Q: What does GGA-PBEsol give for the (001) surface of rock-salt TiN (space group Fm-3m) (8.4 Å film)?
A: The work function is 2.85 eV.
Measurements on TiN (Fm-3m) find a work function of 4.7 eV.

Q: What does GGA-PBE give for the (001) Zr$_3$CN$_2$ surface (space group Immm, orthorhombic) (d$_{slab}$ = 9.9 Å)?
A: The work function is 2.59 eV.

Task: estimate the revTPSS result for the (10-11) trigonal Te surface (space group P3$_1$21, trigonal) (d$_{slab}$ = 14.8 Å).
Answer: work function 5.23 eV
In the lab, Te (P3121) shows a work function of 4.7 eV (contact potential).

Q: What does GGA-PBEsol give for the (111) β-Tl surface (d$_{slab}$ = 9.2 Å)?
A: The work function is 3.44 eV.
In experiments on Tl (β, Im-3m), the work function is 3.78 eV (polycrystal, 533 K, photoemission).

Q: What does r²SCAN give for the (111) AcMg$_2$Ga$_2$ surface (space group P4/mmm, tetragonal)?
A: The work function is 3.67 eV.

Task: estimate the r2SCAN+rVV10 result for the (011) Y$_3$Os$_8$B$_6$ surface (space group Fmmm, orthorhombic).
Answer: work function 4.21 eV

Task: estimate the r²SCAN result for the (100) AcAuTl surface (space group F-43m, cubic).
Answer: work function 3.59 eV

Task: estimate the r²SCAN result for the (100) surface of TiPdSi2 (space group Pmn21) (7.8 Å film).
Answer: work function 4.46 eV

Q: What does r²SCAN give for the (100) NbSiAs surface (space group P4/nmm, tetragonal) (d$_{slab}$ = 8.7 Å)?
A: The work function is 4.57 eV.

Task: estimate the GGA-PBE result for a film, in (001) orientation, of Au$_2$Al (~9 Å thick, outermost Au replaced by Hg).
Answer: work function 4.53 eV

Task: estimate the GGA-PBE result for the (10-10) NiAs-type AuSn surface (d$_{slab}$ = 11.5 Å).
Answer: work function 4.28 eV

Task: estimate the r²SCAN result for the (201) Ag$_3$Sb surface (space group Pmmn, orthorhombic).
Answer: work function 4.48 eV